## Ce3N4 [R-3m]
DFT-r2SCAN results
cell volume V (hexagonal axes): 322.3 Å³
number of formula units Z: 3

## Mg₃Ca [Pm3̄m]
DFT-r2SCAN results
unit cell volume: 107.6 Å³
number of atoms in the cell: 4
volume per atom: 26.90 Å³

## In₃Ga₂AlP₆ [Cm]
GFN1-xTB (tight binding) results
unit cell volume: 574.7 Å³
number of atoms in the cell: 24
volume per atom: 23.95 Å³

## TlHg₃Cd₃SnAs₃Se₁₂ [R3]
r²SCAN+rVV10 results
cell volume (hexagonal axes): 1998 Å³
number of formula units Z: 3
volume per atom: 28.96 Å³

## WRe2O8 [P-3m1]
rVV10 results
unit cell volume (Z = 1): 171.8 Å³

## Ti3Ga7 [C2/m]
MACE-MPA-0 (machine-learned potential) results
unit cell volume: 313.4 Å³
number of atoms in the cell: 20

## Ba4P2O [I4/mmm]
DFT-r2SCAN results
unit cell volume: 445.3 Å³
number of atoms in the cell: 14
volume per atom: 31.81 Å³

## orthorhombic silver thiogallate
DFT-PBEsol results
unit cell volume: 335.9 Å³
number of atoms in the cell: 16

## lithium chlorite [C2/m]
r²SCAN+rVV10 results
cell volume: 234.9 Å³
number of formula units Z: 4

## V₆Mo₃ZnRu₂ [Immm]
DFT-PBEsol results
unit cell volume: 325.5 Å³
number of formula units Z: 2
volume per atom: 13.56 Å³

## Mg₄GeTe₃S₂ [Cm]
MACE-MPA-0 (machine-learned potential) results
unit-cell volume: 481.4 Å³
number of atoms in the cell: 20
volume per atom: 24.07 Å³

## Zr₂Pd₂InSb [I4̄2d]
PET-OMAD-S (machine-learned potential) results
unit cell volume: 501.9 Å³
number of formula units Z: 4

## YPt₄Ge [Pmma]
PET-OMAD-S (machine-learned potential) results
cell volume V (12 atoms): 203.4 Å³
volume per atom: 16.95 Å³

## platinum monoboride [R3̄m]
r²SCAN+D4 results
unit cell volume (hexagonal axes, Z = 6): 138.2 Å³

## Ru₂Al₃ [I4/mmm]
BEEF-vdW results
unit cell volume (10 atoms): 138.5 Å³
volume per atom: 13.85 Å³

## Au₄Ag₂Pd₃Sb₃ [P3m1]
MACE-MPA-0 (machine-learned potential) results
volume of the unit cell (12 atoms): 276.7 Å³

## ZnSiP₂S₈ [P4̄2m]
optB86b-vdW results
unit cell volume: 299.4 Å³
number of formula units Z: 1

## Nb₂NiCo₃ [P6₃/mmc]
PET-OMat-S (machine-learned potential) results
unit cell volume (12 atoms): 153.3 Å³

## RbAuSeSO₈ [P1]
DFT (LDA) results
volume of the conventional unit cell (Z = 1): 170.8 Å³

## rock-salt hafnium mononitride [Fm3̄m]
SOGGA11 results
unit cell volume: 92.42 Å³
number of atoms in the cell: 8

## filled skutterudite NdFe₄P₁₂
DFT-r2SCAN results
cell volume V (34 atoms): 472.3 Å³

## Ga₂B [Im3̄]
DFT-r2SCAN results
unit cell volume (Z = 24): 1160 Å³

## Sc₂InAlN₄ [Pm]
PET-OMAD-S (machine-learned potential) results
volume of the conventional unit cell: 107.0 Å³
number of formula units Z: 1

## TlBi [R-3m]
PET-MAD-S 1.6 (machine-learned potential) results
conventional cell volume (hexagonal axes, 6 atoms): 189.8 Å³
volume per atom: 31.63 Å³

## Ni4AlSi [P-6m2]
DFT-PBE results
cell volume (Z = 1): 68.11 Å³

## stannite-type Ag₂FeSnS₄
DFT-HSE06 results
cell volume V: 373.9 Å³
number of atoms in the cell: 16

## 3R-tantalum diselenide
rev-vdW-DF2 results
unit-cell volume (hexagonal axes, 9 atoms): 198.0 Å³
volume per atom: 22.00 Å³

## NaMoRe₂O₆ [P1̄]
DFT-r2SCAN results
cell volume V (Z = 6): 660.6 Å³

## ScCu₂Si₂ [I4/mmm]
DFT-r2SCAN results
unit-cell volume (10 atoms): 144.9 Å³

## Aurivillius-phase barium bismuth tantalate [I4/mmm]
SevenNet-l3i5 (machine-learned potential) results
unit cell volume: 397.3 Å³
number of formula units Z: 2

## KAgGe2H6 [Pm]
PET-OMat-S (machine-learned potential) results
unit-cell volume: 188.2 Å³
number of atoms in the cell: 10

## TiWCo₃Pt₃ [P4̄m2]
MACE-MPA-0 (machine-learned potential) results
unit cell volume (8 atoms): 111.3 Å³